[MEAM (force field)] γ-AlTi, -1.5% (001) biaxial strain: lowest ω_opt(Γ) (< 0 if imaginary) = 233.1 1/cm
[DFT-r2SCAN] ZrVWC2 [R3m]: lowest ω_opt(Γ) (< 0 if imaginary) = 116.2 1/cm
[DFT-r2SCAN] Cd(HCO2)2 [Pnnm]: calculated E_gap = 4.55 eV
[r²SCAN+U] iron oxide Fe2O3 [Cm, monoclinic]: calculated density = 4.79 g/cm3, decomposition energy (negative if stable) = 69 meV atom⁻¹ [experiment: Fe2O3 (hematite, R-3c): density 5.25 g/cm³]
[DFT-PBE] Ba2LaRuO6 [C2/m]: E_f = -2.38 eV per atom
[PET-MAD, anharmonic (SCPH), static frequency at 300 K, on a structure that the potential relaxed and DFT didn't] CsAsF6 [P3m1, trigonal], temperature: 300: static frequency of the lowest Γ-point optical phonon at 300 K from SCPH with a machine-learned potential = 21 1/cm
[optB86b-vdW] Al2BP3 [I-4m2, tetragonal], +0.5% [100] uniaxial strain: orientationally averaged effective hole mass (harmonic average) = 0.344 m_e
[DFT-HSE06] cesium lithium iodide Cs2Li3I5 [C2/m, monoclinic]: calculated minimum vertical gap between the valence and conduction bands = 4.96 eV
[DFT-r2SCAN] barium indium gallium hydride BaInGaH2 [P3m1, trigonal]: E_f = -0.52 eV per atom
[r²SCAN+rVV10] indium tin iodide In2Sn3I2 [P-4m2, tetragonal]: calculated density = 5.17 g/cm3, decomposition energy (negative if stable) = 74 meV atom⁻¹, cohesive energy = 2.88 eV per atom
[DFT-r2SCAN] Ba2CdB6O12 [R-3]: net spin moment = 0.00 Bohr magnetons per atom
[revPBE] β-MoB: density of states within about 0.2 eV of the Fermi energy = 0.439 states/eV per atom, Fermi velocity averaged over the Fermi surface = 5.845 10⁵ m/s
[PBEsol, quasi-harmonic to first order] B2 MgTm: mean linear thermal expansivity at 300 K calculated with the PBEsol functional = 14.7 ×10⁻⁶ K⁻¹, average linear thermal expansion coefficient from 300 to 1000 K calculated with PBEsol = 15.3 ×10⁻⁶ K⁻¹, PBEsol Grüneisen parameter γ at 300 K = 1.25, PBEsol temperature derivative of pressure at constant volume at 300 K = 1.99 MPa/K
[DFT (LDA)] AlB2-type TaB2 [P6/mmm]: density of states within about 0.2 eV of the Fermi energy = 0.331 states/eV per atom, Fermi velocity averaged over the Fermi surface = 8.893 10⁵ m/s
[DFT-PBEsol] beta-Sn [I41/amd, tetragonal], at a pressure of 2 GPa (remark: without LO-TO splitting): highest optical phonon frequency at Γ = 143 1/cm [experiment: Sn (β-Sn, I41/amd): highest zone-centre phonon 126.6 cm⁻¹ (Γ5 mode, zero-pressure value of fit to pressure data, Raman spectroscopy)]
[DFT-PBEsol] InBN2 [P-4m2, tetragonal]: bulk elastic modulus = 220 GPa